Calculated properties

We ran hybrid DFT (HSE06) on TaTiN₂ (space group Cmc2₁, orthorhombic) and found that its density of states within about 0.2 eV of the Fermi energy is 0.465 states/eV per atom.
We ran TASK on Pb₄GeSn₃ (space group Amm2, orthorhombic) (-1.6% isotropic strain within the (010) plane) and found that its density of states within about 0.2 eV of the Fermi energy is 0.124 states/eV per atom.
When Sc₆SiGeC₂ (space group Fm3̄m, cubic) (+1.6% isotropic strain within the (001) plane) is calculated with WC, the density of states within about 0.2 eV of the Fermi energy is 0.492 states/eV per atom.
We ran hybrid DFT (HSE06) on TiTaMo4 (space group Cmmm) and found that its density of states within about 0.2 eV of the Fermi energy is 0.449 states/eV per atom.
When hexagonal WC (space group P-6m2) (+1.5% uniaxial strain along [11-20]) is calculated with HSE12s, the density of states within about 0.2 eV of the Fermi energy is 0.095 states/eV per atom, the elastic strain energy is 5.122 meV per atom and the axial stress under uniaxial loading (tensile positive) is 10.52 GPa.
We ran TM on ScRhPt2 (space group P4/mmm) (on the lattice of ScRhAu2) and found that its density of states within about 0.2 eV of the Fermi energy is 0.928 states/eV per atom and its ⟨vF⟩ is 3.906 10⁵ m/s.
When alpha-ThSi2-type LaSi₂ (space group I4₁/amd, tetragonal) is calculated with hybrid DFT (HSE06), the density of states within about 0.2 eV of the Fermi energy is 0.443 states/eV per atom.
We ran DFT (PBEsol) on L12 TiPd₃ (uniaxially strained by -3.6% along [111]) and found that its density of states within about 0.2 eV of the Fermi energy is 0.546 states/eV per atom, its ⟨vF⟩ is 2.189 10⁵ m/s, its elastic strain energy is 20.16 meV per atom and its axial stress under uniaxial loading (tensile positive) is -12.39 GPa.
We ran DFT (LDA) on Ti2Se5S (space group Pm) and found that its density of states within about 0.2 eV of the Fermi energy is 0.153 states/eV per atom.
We ran DFT (PBEsol) on CaMn₂As₂ (space group P3̄m1, trigonal) (remark: not the ground state) and found that its density of states within about 0.2 eV of the Fermi energy is 0.681 states/eV per atom, its spin polarization near EF is 9.69 %, its maximum local spin moment is 2.224 μB, its magnetocrystalline anisotropy energy (MAE, easy axis positive) is -0.144 meV per atom, its Ku is -1.271 MJ/m³ and its orbital moment m_orb of the most strongly magnetic element is 0.020 μB.
When YFe2Ga2C (space group P4/mmm) is calculated with hybrid DFT (HSE06), the density of states within about 0.2 eV of the Fermi energy is 0.267 states/eV per atom.
When SrMgAg₂In₂ (space group P3̄m1, trigonal) is calculated with DFT (PBEsol), the density of states within about 0.2 eV of the Fermi energy is 0.428 states/eV per atom.